DFT results

Crystal; Symmetry; Case; Functional; E_vac − E_CBM [eV]; experimental value
ferric sulfate (0001) surface; #148; Fe termination above 3 O, from the bulk band edges; r²SCAN+U; 5.69; -
cesium bismuth bromide perovskite (10-10) surface; -; 2 Br termination above CsBiBr, 2 Br and CsBiBr, from the bulk band edges; HSE06; 3.40; -
CrInF6 (01-12) surface; #148; F termination above 2 F, from the bulk band edges; HSE06; 5.06; -
cubic ceria (110) surface; -; a half layer of CeO2 termination above CeO2, from the bulk band edges; HSE06; 3.02; CeO2 (Fm-3m): surface electron affinity = 4 eV (from conduction band minimum versus vacuum)
MoZnMg2N4 (112) surface; #121; 3 N termination above Mg2ZnMo, from the bulk band edges; r2SCAN; 4.41; -
Mg2SeI2; R-3m; sheet, 1 layer; HSE12; 3.14; -
La5O2NS4; C2/m; (201) surface, ending in S over O, from the bulk band edges; r2SCAN; 3.28; -
PbAlO(BO3); Pnma; (001) surface, ending in O over Pb, B, 2 O, O and 2 Al, from the bulk band edges; r2SCAN; 3.87; -
KGeF2Cl (010) surface; #11; 8.8-Å-thick slab; r²SCAN+D3(BJ); 2.18; -
PdH2S4O14 (001) surface; #14; O termination above O and O, from the bulk band edges; r²SCAN+rVV10; 5.62; -
H4NBr phase III; -; nanosheet, 1-layer; mBEEF; 2.26; -
ordered GeTe0.75S0.25 (010) surface; #13; Te termination above Ge2S, from the bulk band edges; HSE06; 4.02; -